According to Boltzmann equation in PET-OMat, on a structure that the potential relaxed and DFT didn't, As2FeO6 in No. 162 (temperature: 300) (remark: without scattering by spins) has a lattice thermal conductivity along the b axis at room temperature from the Boltzmann transport equation with a machine-learning potential of 16.25 W m⁻¹ K⁻¹ and a lattice thermal conductivity along [001] at room temperature obtained by solving the BTE with MLIP force constants of 7.44 W m⁻¹ K⁻¹. At the Boltzmann equation in PET-OMat, on a structure that the potential relaxed and DFT didn't level, NaNi3O6 in No. 63 (temperature: 300) (remark: without scattering by spins) shows a lattice thermal conductivity along the b axis at room temperature from the Boltzmann transport equation with a machine-learning potential of 9.64 W m⁻¹ K⁻¹ and a lattice thermal conductivity along [001] at room temperature obtained by solving the BTE with MLIP force constants of 0.96 W m⁻¹ K⁻¹.